Calculated properties

At the GGA-PBE level, Sc2AsPO8 [I-4m2] shows a cell volume (24 atoms) of 274.9 Å³.
At the r²SCAN level, monoclinic PdPtIn [C2/m] shows a cell volume (12 atoms) of 199.2 Å³.
According to r²SCAN, monoclinic Ru2Si [Cm] has a cell volume of 158.8 Å³ and a number of formula units Z of 4.
According to r2SCAN+rVV10, monoclinic CoMo6Te6 [C2/m] has a cell volume of 629.5 Å³, a number of atoms in the cell of 26 and a volume per atom of 24.21 Å³.